PET-OMat-S+D3(BJ) (machine-learned potential) gives K2TiH6 [P-62m] a bulk modulus B of 42 GPa.

r2SCAN meta-GGA gives SmCuCd [P-62m] a bulk modulus B of 74 GPa.

r2SCAN meta-GGA predicts that SnCoCuS4 [No. 74] has a bulk modulus B of 96 GPa.

r2SCAN meta-GGA gives CdP4 [P21/c] a bulk modulus B of 64 GPa.